Q: What does r²SCAN give for the 3d core orbital of germanium in zirconium germanate (I4₁/a) (reference: germanium, in space group 227)?
A: The binding energy E_B (E_VBM = 0) is 28.67 eV, the core-level shift (CLS) is -0.69 eV, the core-level shift excluding final-state screening is -1.64 eV and the core-level shift due to final-state effects is 0.95 eV.